Computed values

When orthorhombic FeTaTe5 in No. 63 is calculated with r2SCAN+rVV10, the cell volume (28 atoms) is 755.7 Å³ and the volume per atom is 26.99 Å³.

We ran r2SCAN on rhombohedral K7N12Cl in No. 148 and found that its cell volume (hexagonal axes) is 1259 Å³ and its number of formula units Z is 3.

We ran PET-OMAD-S (machine-learned potential) on monoclinic NaInSe2 in No. 12 and found that its cell volume (8 atoms) is 190.6 Å³.

When tetragonal AuCu2Al in No. 123 is calculated with SCAN+rVV10, the cell volume (Z = 1) is 52.85 Å³.

We ran r2SCAN+rVV10 on monoclinic Y(OH)3·H2O in No. 7 and found that its cell volume is 155.2 Å³ and its number of atoms in the cell is 20.

We ran r2SCAN on CaPd3P in Aea2 and found that its cell volume (Z = 8) is 712.8 Å³.

We ran r2SCAN+U on orthorhombic Ca2VO3 in No. 71 and found that its cell volume (12 atoms) is 148.2 Å³.

We ran PBEsol on rhombohedral MgSnN2 in No. 160 and found that its cell volume (hexagonal axes, 12 atoms) is 168.3 Å³ and its volume per atom is 14.03 Å³.

When rhombohedral W2ZnC in No. 166 is calculated with r2SCAN, the cell volume (hexagonal axes, Z = 3) is 156.0 Å³.

When ZrTiIr6 in P4/mmm is calculated with PBEsol, the cell volume is 117.3 Å³, the number of formula units Z is 1 and the volume per atom is 14.66 Å³.

When inverse spinel NiFe2O4 in No. 74 is calculated with revPBE, the cell volume is 297.1 Å³ and the number of atoms in the cell is 28.

When cubic BaSr7Ti8O24 in No. 221 is calculated with r2SCAN, the cell volume is 481.2 Å³, the number of formula units Z is 1 and the volume per atom is 12.03 Å³.

We ran r2SCAN on cubic YHg in No. 221 and found that its cell volume (Z = 1) is 50.88 Å³.

When cubic TaSn in No. 216 is calculated with mBEEF, the cell volume is 241.8 Å³ and the number of formula units Z is 4.

When tetragonal Ca5PdAu4 in No. 123 is calculated with r2SCAN, the cell volume is 230.8 Å³ and the number of atoms in the cell is 10.

We ran r2SCAN on monoclinic Pt4AgAu in No. 8 and found that its cell volume (36 atoms) is 573.1 Å³.